First-principles data

According to LDA, Al1 H6 K2 Li1 in Fm-3m, No. 225 (at 3 GPa) has a lowest optical phonon at the zone centre (negative if imaginary) of 179.0 cm⁻¹, a mean electronic relative permittivity of 3.900, a long-wavelength refractive index (mean over directions) of 1.975 and a birefringence (extraordinary less ordinary index) of 0.000.

At the rVV10 level, Pt1 S2 Se2 Sn1 in C2/m, No. 12 (+1.6% uniaxial strain along [001]) shows a lowest optical phonon at the zone centre (negative if imaginary) of 78.38 cm⁻¹.

At the PET-OMat-S (machine-learned potential) level, Co1 Hf8 in I4/mmm, No. 139 shows a lowest optical phonon at the zone centre (negative if imaginary) of -46.28 cm⁻¹.

According to HSE06, Pt3 W1 in P63/mmc, No. 194 has a lowest optical phonon at the zone centre (negative if imaginary) of 72.78 cm⁻¹.

At the r²SCAN+D3(BJ)-ATM level, ordered Rb0.75K0.25I in Cmmm, No. 65 shows a lowest optical phonon at the zone centre (negative if imaginary) of 25.17 cm⁻¹, a mean electronic relative permittivity of 2.700 and a long-wavelength refractive index (mean over directions) of 1.643.

According to PBEsol, Pd7 Ti1 in P-6m2, No. 187 has a lowest optical phonon at the zone centre (negative if imaginary) of 21.01 cm⁻¹.

According to MACE-MPA-0 (machine-learned potential), Nb1 Ru4 Ti2 W1 in P4/mmm, No. 123 has a lowest optical phonon at the zone centre (negative if imaginary) of 76.41 cm⁻¹.

According to PBEsol, Au1 Ga2 Zr1 in P4/mmm, No. 123 has a lowest optical phonon at the zone centre (negative if imaginary) of 67.16 cm⁻¹.

According to MACE-MPA-0 (machine-learned potential), ZrPdSi in P-62m has a lowest optical phonon at the zone centre (negative if imaginary) of 102.3 cm⁻¹.

At the PET-OMat-S (machine-learned potential) level, Ba1 Cu4 La1 in P6/mmm, No. 191 (on the lattice of BaLaZn4) shows a lowest optical phonon at the zone centre (negative if imaginary) of 32.06 cm⁻¹.

According to r²SCAN+D3(BJ), O2 S1 in P212121, No. 19 (at 4 GPa) has a lowest optical phonon at the zone centre (negative if imaginary) of 86.15 cm⁻¹.

According to r²SCAN, C3 N6 Y2 in C2/m, No. 12 (-3% biaxial strain in the (001) plane) has a lowest optical phonon at the zone centre (negative if imaginary) of 117.5 cm⁻¹.